{"formula": "PdIn₃", "sg": "Cmcm", "xc": "r²SCAN", "cell volume (Z = 4) [Å³]": 347.0, "volume per atom [Å³]": 21.69}
{"formula": "Sn₄Cu₃Au", "sg": "P3̄m1", "xc": "PBE", "cell volume (8 atoms) [Å³]": 163.3}
{"formula": "B₂CTe", "sg": "R3m", "xc": "rVV10", "cell volume (hexagonal axes, Z = 3) [Å³]": 156.9}
{"formula": "HfMo", "sg": "Fd-3m", "xc": "PBEsol", "cell volume [Å³]": 281.4, "number of formula units Z": 8, "volume per atom [Å³]": 17.58}
{"formula": "ThCr2Si2-type BaRh2As2", "sg": "I4/mmm", "xc": "PBEsol", "cell volume (10 atoms) [Å³]": 206.5}
{"formula": "PbSiGe₂", "sg": "P4̄m2", "xc": "PET-OMat-S (machine-learned potential)", "cell volume (Z = 1) [Å³]": 108.6, "volume per atom [Å³]": 27.16}
{"formula": "Ca₂AuO₂Br", "sg": "R3̄m", "xc": "vdW-DF3-opt2", "cell volume (hexagonal axes) [Å³]": 353.0, "number of formula units Z": 3, "volume per atom [Å³]": 19.61}
{"formula": "PbCu₂S₂", "sg": "I4/mmm", "xc": "rSCAN", "cell volume [Å³]": 179.0, "number of atoms in the cell": 10}
{"formula": "SrMgZrPt₂", "sg": "I4̄m2", "xc": "optB86b-vdW", "cell volume (Z = 2) [Å³]": 225.3}
{"formula": "LaAuAl₅", "sg": "P4/mmm", "xc": "PBEsol", "cell volume (Z = 1) [Å³]": 138.6, "volume per atom [Å³]": 19.80}
{"formula": "ZrTi₂CuCd₂", "sg": "I4/mmm", "xc": "MACE-MPA-0 (machine-learned potential)", "cell volume (24 atoms) [Å³]": 439.9}
{"formula": "ilmenite LiNbO₃", "xc": "MACE-MPA-0 (machine-learned potential)", "cell volume (hexagonal axes) [Å³]": 352.4, "number of atoms in the cell": 30}
{"formula": "Ti2CuNi3Al2", "sg": "P-4m2", "xc": "HSE06", "cell volume (8 atoms) [Å³]": 101.8}
{"formula": "Na₅H₄Cl", "sg": "Immm", "xc": "SOGGA", "cell volume [Å³]": 318.5, "number of atoms in the cell": 20, "volume per atom [Å³]": 15.93}
{"formula": "LiLuCr₂O₈", "sg": "I4̄", "xc": "r²SCAN", "cell volume (24 atoms) [Å³]": 268.3, "volume per atom [Å³]": 11.18}
{"formula": "La₃RhIr", "sg": "C2/m", "xc": "r²SCAN", "cell volume [Å³]": 600.0, "number of formula units Z": 4}
{"formula": "HgInPSe", "sg": "R3m", "xc": "PBEsol", "cell volume (hexagonal axes) [Å³]": 323.7, "number of atoms in the cell": 12, "volume per atom [Å³]": 26.97}
{"formula": "KBaBiTeO₆", "sg": "P4/nmm", "xc": "HSE06", "cell volume (20 atoms) [Å³]": 303.4}
{"formula": "V", "sg": "Im-3m", "xc": "PBEsol", "cell volume [Å³]": 25.93, "number of atoms in the cell": 2, "volume per atom [Å³]": 12.96}
{"formula": "Hf₄Ni₇Ge₆", "sg": "Im3̄m", "xc": "SevenNet-0 (machine-learned potential)", "cell volume [Å³]": 487.9, "number of atoms in the cell": 34}
{"formula": "NaAu₂Sb₂", "sg": "C2/m", "xc": "r2SCAN+rVV10", "cell volume [Å³]": 243.9, "number of formula units Z": 2}
{"formula": "Pb₄GeSn₃", "sg": "Cmm2", "xc": "r2SCAN+SOC", "cell volume [Å³]": 590.4, "number of formula units Z": 2}
{"formula": "Li₂MgHfO₄", "sg": "I4̄m2", "xc": "r²SCAN", "cell volume [Å³]": 156.2, "number of formula units Z": 2}
{"formula": "KIn₄Cl₅", "sg": "Immm", "xc": "HSE06", "cell volume (Z = 2) [Å³]": 667.4}